According to r2SCAN meta-GGA, orthorhombic Cs2SrGeO4 in #31 has a ρ of 4.55 g/cm3 and an E_coh of 4.46 eV/atom.

At the r2SCAN meta-GGA level, tetragonal GdNi2Sn2 in #129 shows a ρ of 8.83 g/cm3, a signed distance to the hull of all other phases (positive above) of -18 meV atom⁻¹, an E_coh of 4.47 eV/atom and a density of states at the Fermi energy of 0.47 per eV per atom.

At the r2SCAN+rVV10 level, tetragonal TlAl4As5 in #82 shows a ρ of 4.77 g/cm3, a signed distance to the hull of all other phases (positive above) of 28 meV atom⁻¹ and an E_coh of 3.73 eV/atom.

At the r2SCAN meta-GGA level, rhombohedral Na2SrPb2Te4 in #166 shows a ρ of 5.65 g/cm3, a signed distance to the hull of all other phases (positive above) of 39 meV atom⁻¹ and an E_coh of 3.09 eV/atom.

According to r2SCAN+rVV10, monoclinic Ag2Fe2Cr3O13 in #5 has a ρ of 4.50 g/cm3, a signed distance to the hull of all other phases (positive above) of 60 meV atom⁻¹ and an E_coh of 4.71 eV/atom.

According to DFT (PBE), monoclinic GeAs2O4F2 in #15 has a ρ of 3.03 g/cm3 and a signed distance to the hull of all other phases (positive above) of -13 meV atom⁻¹.

At the r2SCAN meta-GGA level, orthorhombic NbCoP2 in #62 shows a ρ of 6.58 g/cm3, a signed distance to the hull of all other phases (positive above) of 30 meV atom⁻¹, an E_coh of 5.26 eV/atom and a density of states at the Fermi energy of 0.47 per eV per atom.

According to r2SCAN+rVV10, triclinic PtPo2I6 in #2 has a ρ of 6.39 g/cm3 and an E_coh of 2.38 eV/atom.